First-principles data

| Formula | Symmetry | Case | Theory | Remark | Result |
|---|---|---|---|---|---|
| ZnAs2O4 | #14 | V_Zn | r2SCAN+rVV10 with HSE06 band edges | - | ε(1-/2-) − Ev 2.12 eV; Ec − ε(1-/2-) 2.72 eV |
| K$_2$Ag$_4$S$_3$ | C2/m, No. 12 | substitutional terbium on the silver site, on the 4i (0.48, 0, 0.87) site | DD-RSH-CAM | further charges may be stable; 4f levels left out | ε(2+/1+) − Ev 1.20 eV; Ec − ε(2+/1+) 0.09 eV; ε(1+/0) − Ev 1.26 eV; Ec − ε(1+/0) 0.02 eV |
| CaSc2O4 | Fd-3m | Ca on Sc's site | r2SCAN with HSE06 band edges | further charges may be stable | ε(0/1-) − Ev 0.85 eV; Ec − ε(0/1-) 4.72 eV |
| CuGeAsS | R3m | interstitial H | HSE06 | - | ε(1+/0) − Ev 0.37 eV; Ec − ε(1+/0) 0.02 eV |
| Bi6Ti3TeO18 | P1 | Te vacancy | HSE06 | - | ε(1-/2-) − Ev 1.47 eV; Ec − ε(1-/2-) 2.27 eV; ε(2-/6-) − Ev 1.70 eV; Ec − ε(2-/6-) 2.05 eV |
| amorphous ZrO2 | - | interstitial N, mean over sites | HSE06 | this method failed its lab check; a learned potential made the glass | ε(2-/3-) − Ev 2.50 eV; Ec − ε(2-/3-) 2.71 eV; ε(1+/1-) − Ev 2.52 eV; Ec − ε(1+/1-) 2.68 eV; ε(1-/3-) − Ev 3.11 eV; Ec − ε(1-/3-) 2.10 eV |
| Zn4TeSe3 | P-43m | N on Te's site | r2SCAN+rVV10 with HSE06 band edges | - | ε(0/1-) − Ev 0.10 eV; Ec − ε(0/1-) 2.03 eV |
| AgBaAs | #194 | K_Ba | r2SCAN+rVV10 with HSE06 band edges | - | ε(0/1-) − Ev 0.01 eV; Ec − ε(0/1-) 0.68 eV |
| chalcopyrite MgSiAs2 | I-42d | interstitial H | HSE06 | - | ε(1+/1-) − Ev 1.15 eV; Ec − ε(1+/1-) 0.66 eV |
| BeNa2B2O5 | #15 | V_Na | DD-RSH-CAM | further charges may be stable | ε(0/1-) − Ev 2.89 eV; Ec − ε(0/1-) 6.75 eV |
| Li2O2 | #12 | F_O | r2SCAN with HSE06 band edges | further charges may be stable | ε(0/1-) − Ev 2.60 eV; Ec − ε(0/1-) 2.30 eV |
| Pb4ZrTi3O12 | I4mm | Pb on Zr's site | HSE06 | - | ε(0/2-) − Ev 1.92 eV; Ec − ε(0/2-) 1.41 eV |
| GaZnAgTe3 | #8 | N_Te, site 2a at 0.83 0 0.08 | DD-RSH-CAM | - | ε(0/1-) − Ev 0.03 eV; Ec − ε(0/1-) 1.21 eV |
| ordered MgSe0.8S0.2 | #71 | N_S | r2SCAN with HSE06 band edges | further charges may be stable | ε(0/1-) − Ev 0.16 eV; Ec − ε(0/1-) 2.53 eV |
| Cd3ZnTe4 | P-43m | Li on Zn's site | DD-RSH-CAM | - | ε(0/1-) − Ev 0.08 eV; Ec − ε(0/1-) 2.04 eV |
| β-Y2Si2O7 | #12 | Mg_Y | DD-RSH-CAM | further charges may be stable | ε(0/1-) − Ev 2.49 eV; Ec − ε(0/1-) 6.15 eV |
| HfO2 | Pca21 | In on Hf's site | HSE06 | - | ε(0/1-) − Ev 0.61 eV; Ec − ε(0/1-) 5.48 eV |
| cubic Y2O3 | #206 | V_Y–V_O | HSE06 | the host may rearrange around v_O–v_Y(+2) | ε(2+/1-) − Ev 1.37 eV; Ec − ε(2+/1-) 4.29 eV |
| C18H15CrNO3 | #2 | F_O, site 2i at 0.41 0.1 0.03 | r2SCAN+rVV10 with HSE06 band edges | - | ε(1+/0) − Ev 1.44 eV; Ec − ε(1+/0) 2.53 eV; ε(0/1-) − Ev 3.51 eV; Ec − ε(0/1-) 0.47 eV |
| diamond cubic Si | Fd-3m | Au on Si's site next to S on Si's site | HSE06 | - | ε(1+/0) − Ev 0.53 eV; Ec − ε(1+/0) 0.61 eV; ε(0/1-) − Ev 0.97 eV; Ec − ε(0/1-) 0.17 eV |
| Cd3TeS2 | #43 | Tb_Cd, site 16b at 0.0 0.24 0 | r2SCAN+rVV10 with HSE06 band edges | 4f levels left out | ε(1+/0) − Ev 1.65 eV; Ec − ε(1+/0) 0.02 eV |
| MgO | #225 | Pd_i | DD-RSH-CAM | - | ε(3+/2+) − Ev 1.38 eV; Ec − ε(3+/2+) 7.19 eV; ε(2+/1+) − Ev 3.31 eV; Ec − ε(2+/1+) 5.26 eV; ε(1+/0) − Ev 4.39 eV; Ec − ε(1+/0) 4.18 eV |
| HgCdTe2 | P3m1 | interstitial Te | r2SCAN+rVV10 with HSE06 band edges | - | ε(2+/1+) − Ev 0.06 eV; Ec − ε(2+/1+) 0.55 eV; ε(1+/0) − Ev 0.33 eV; Ec − ε(1+/0) 0.28 eV |
| columbite TiO2 | - | O_i | HSE06 | - | ε(2+/0) − Ev 1.35 eV; Ec − ε(2+/0) 2.84 eV; ε(0/2-) − Ev 2.63 eV; Ec − ε(0/2-) 1.56 eV |
| Sr2BaO3 | #164 | O_i | HSE06 | further charges may be stable | ε(0/2-) − Ev 2.75 eV; Ec − ε(0/2-) 1.41 eV |
| Rb2Te3 | #62 | Sb_Te, site 4c at 0.38 0.25 0.17 | r2SCAN+rVV10 with HSE06 band edges | - | ε(1+/0) − Ev 0.15 eV; Ec − ε(1+/0) 1.24 eV; ε(0/1-) − Ev 0.97 eV; Ec − ε(0/1-) 0.42 eV |
| ordered Hf0.5Zr0.5O2 | #7 | Y_Hf–Ga_Hf, an ordered alloy | HSE06 | some electrons of Ga_Hf–Y_Hf(-4) may be the host's own; the host may rearrange around Ga_Hf–Y_Hf(-4) | ε(2-/4-) − Ev 5.47 eV; Ec − ε(2-/4-) 0.12 eV |
| B1 CaSe | - | Br_Se | HSE06 | - | ε(1+/0) − Ev 2.92 eV; Ec − ε(1+/0) 0.05 eV |
| V2Mg3O8 | #166 | H_i | r2SCAN with HSE06 band edges | - | ε(1+/0) − Ev 3.14 eV; Ec − ε(1+/0) 1.84 eV |
| BeSiAsP | #24 | C_P | r2SCAN with HSE06 band edges | - | ε(0/1-) − Ev 0.07 eV; Ec − ε(0/1-) 1.46 eV |
| Pt3Ca2O8 | #166 | La_Ca | r2SCAN with HSE06 band edges | further charges may be stable | ε(1+/0) − Ev 1.94 eV; Ec − ε(1+/0) 0.97 eV |
| BaYAgTe3 | Cmcm | La on Ba's site | HSE06 | - | ε(1+/0) − Ev 1.33 eV; Ec − ε(1+/0) 0.03 eV |